Al8P5As3 (Cm) / DFT (PBEsol) / shear modulus (Hill average): 41.70 GPa / Young's modulus (Hill average): 106.8 GPa / Poisson's ratio (Hill average): 0.281 / Vickers hardness (empirical estimate): 6.296 GPa
Cd4OS3 (Pmn2_1), positive charge carriers (holes) / HSE06 + SOC / Seebeck coefficient at 600 K (doping 1e+18 per cm³): 680 μV/K / Seebeck coefficient at 600 K (doping 1e+19 per cm³): 483 μV/K / Seebeck coefficient at 600 K (doping 1e+20 per cm³): 294 μV/K / Seebeck coefficient at 600 K (doping 1e+21 per cm³): 135 μV/K
cubic Hf3N4 (I-43d), interstitial Li / HSE06 hybrid DFT / transition level above valence band (+1/0): 1.95 eV / transition level below conduction band (+1/0): 0.00 eV
LiCaVF6 (P312) / r2SCAN+U / mean on site force constant (Li): 53 N/m / mean on site force constant (Ca): 141 N/m / mean on site force constant (V): 427 N/m / mean on site force constant (F): 110 N/m
LaAu3O6 (P2_1/m), N on the O site / the study of a defect (r2SCAN, along one configuration coordinate) / room-temperature width of the acceptor's emission band: 0.36 eV / defect's Huang-Rhys factor: 7.1
Ni3Pd2Pt3 (Pmmm) / HSE06 hybrid DFT / calculated band gap: 0.00 eV
Ag4SiO4 (P4_2/n), n-type conduction / HSE06 + SOC / Seebeck coefficient at 300 K (doping 1e+18 per cm³): -463 μV/K / Seebeck coefficient at 300 K (doping 1e+19 per cm³): -268 μV/K / Seebeck coefficient at 300 K (doping 1e+20 per cm³): -102 μV/K / Seebeck coefficient at 300 K (doping 1e+21 per cm³): -27 μV/K
Co2NiGe (P4/mmm) / r2SCAN meta-GGA / resistivity times mean free path along worst axis: 23.9 ×10⁻¹⁶ Ω m²
SrZnHf2N4 (Cmcm) / r2SCAN meta-GGA / electronic permittivity: 7.80 / ionic permittivity: 64.7 / refractive index: 2.79 / birefringence: 0.200 / reflectance below the gap: 0.223 / electronic polarisability: 17.2 Å³ per formula unit
Bi2O2S (P-3m1) / r2SCAN + SOC / undoped Seebeck coefficient (900 K): -344 μV/K
Y6PdBr10 (P-1) / r2SCAN+rVV10 / mean Bader basin volume (Y): 16.3 Å³ / mean Bader basin volume (Pd): 37.6 Å³ / mean Bader basin volume (Br): 38.4 Å³
Hf4AlC2Sb (P-6m2) / r2SCAN meta-GGA / mean Bader charge (Hf): 1.62 e / mean Bader charge (Al): -0.90 e / mean Bader charge (C): -2.27 e / mean Bader charge (Sb): -1.04 e
YAuSi2 (Cmcm) / r2SCAN meta-GGA / colour CIELAB (L*): 78 / colour CIELAB (a*): 0.00 / colour CIELAB (b*): 0.00 / colour CIELAB (C*): 0.00
Na5SiP3 (P2_1/c) / r2SCAN meta-GGA / electron mass (along b): 0.61 m_e / electron mass (normal to the ab plane): 0.81 m_e / electron mass (along a): 2.1 m_e
(010)-oriented BaFe2(P2O7)F2 surface (Pmmn), terminated by half a plane of Fe over O / r2SCAN+U / outer atoms move out from slab middle (Fe): -0.74 Å
MoSb2S (C2/m) / r2SCAN meta-GGA / states at Fermi level with spin-orbit coupling: 0.16 per eV per atom
monoclinic ZrO2 (P2_1/c), complex formed by Mg on the Zr site and Cl on the O site / HSE06 hybrid DFT / binding energy (positive if they attract) (Cl_O(+1) + Mg_Zr(-2) → Cl_O–Mg_Zr(-1)): 1.66 eV / binding energy (positive if they attract) (Cl_O(0) + Mg_Zr(-2) → Cl_O–Mg_Zr(-2)): 1.33 eV
wurtzite SiC, Ir on the Si site, with 2.78% iridium / HSE06 hybrid DFT (remark: doubtful: the run may have ended in a false, metastable or unconverged electronic or spin state) / calculated widest gap near the Fermi level: 1.641 eV / calculated gap between filled and empty levels: 0.000 eV / net spin moment of the cell: 0.500 μB / largest spin moment on one atom: 0.240 μB; vs experiment: undoped SiC (2H, P63mc): band gap 3.2 eV
Y2Sc4Sn3O2 (I4/mmm) / r2SCAN meta-GGA / volume: 21.1 Å³/atom
MnTeCl6 (C2/m) / r2SCAN+U+rVV10 / electron density of states mass: 3.4 m_e / effective density of conduction states at 300 K: 1.6e+20 per cm³ / distance to the next conduction band of its spin: 0.08 eV / hole mass: 2.7 m_e / hole density of states mass: 7.8 m_e / effective density of valence states at 300 K: 5.4e+20 per cm³
K2NbF6 (P4_2/mnm) / r2SCAN meta-GGA / magnetisation: 0.068 T
NiPdPtIn (F-43m) / r2SCAN meta-GGA / wavelength (dip in reflectance): 620 nm / reflectance (dip in reflectance): 49 %
Cs2Cu2TiS4 (P4_2/mcm) / r2SCAN+rVV10 / electrons per atom (filled shells, Cs 5p): 6.0 / band centre from the valence band top (filled shells, Cs 5p): -8.62 eV / electrons per atom (filled shells, Cu 3d): 9.7 / band centre from the valence band top (filled shells, Cu 3d): -1.79 eV / electrons per atom (filled shells, Ti 3d): 2.8 / band centre from the valence band top (filled shells, Ti 3d): -2.61 eV
Y6Cu2C (P2_1/c) / r2SCAN meta-GGA / electrons per atom (filled shells, Y 4d): 2.0 / band centre from the Fermi level (filled shells, Y 4d): -1.40 eV / electrons per atom (filled shells, Cu 3d): 9.7 / band centre from the Fermi level (filled shells, Cu 3d): -3.17 eV / electrons per atom (filled shells, C 2p): 3.4 / band centre from the Fermi level (filled shells, C 2p): -2.14 eV
TaZr2SiC4 (P3m1), at 4.5 GPa / DFT-LDA / density of states within about 0.2 eV of the Fermi level: 0.443 states/eV per atom
KMnF3 (Pnma) / r2SCAN+U / energy above hull: 0.0 meV/atom / density: 3.44 g/cm³; vs experiment: KMnF3 (perovskite, Pm-3m): density 3.42 g/cm³
Tl2SiSe2S (C2/m) / r2SCAN+rVV10 shifted to the HSE06 gap / calculated onset above band gap: 0.08 eV / onset of direct absorption at 10 per μm: 2.67 eV / direct absorption at 589 nm: 0.00 per μm / efficiency of an ideal solar cell 0.5 μm thick by direct absorption: 16.1 %
Ca2MnNb2O8 (C2/c) / r2SCAN+U / field gradient Vzz (Ca): 4.07 ×10²¹ V/m² / field gradient's asymmetry (Ca): 0.73 / quadrupole coupling size (Ca): 4.01 MHz / highest NQR line (Ca): 0.811 MHz / field gradient Vzz (Mn): -3.22 ×10²¹ V/m² / field gradient's asymmetry (Mn): 0.15
Sr2YCoO6 (I4/mmm) / r2SCAN+U / electron density of states mass: 29 m_e / effective density of conduction states at 300 K: 4e+21 per cm³ / distance to the next conduction band of its spin: 0.00 eV / hole mass: 1.7 m_e / hole density of states mass: 2.7 m_e / effective density of valence states at 300 K: 1.1e+20 per cm³
La4IrIn (F-43m) / r2SCAN meta-GGA / elastic constant (C11): 72.8 GPa / elastic constant (C12): 42.8 GPa / elastic constant (C44): 19.7 GPa
amorphous W–Si (70 at.% W and 30 at.% Si) / r2SCAN meta-GGA (remark: a learned potential made the glass; this method failed its lab check) / total thermal conductivity (600 K): 9.07 W/(m K)
LiAuO2 (I4_122) / HSE06 hybrid DFT / calculated least direct gap: 3.24 eV / calculated band gap with spin-orbit coupling: 3.03 eV / calculated least direct gap with spin-orbit coupling: 3.06 eV